First-principles data

WFe4Pt [F-43m], (110) surface, ending in half a plane of Fe over WFe2Pt
functional: r2SCAN
work function: 4.23 eV

La2PdAu3Ge4 [P4mm], (001) surface, ending in La over Au
functional: r2SCAN
work function: 2.87 eV

WC-type NbN [P-6m2], (0001) surface, ending in half a plane of N over Nb
functional: r2SCAN
work function: 5.49 eV
measured: NbN (phase not stated): work function 3.92 eV

Ti4SiBi2 [I4/mcm], (101) surface, 11.1 Å film
functional: r2SCAN+SOC
work function: 3.76 eV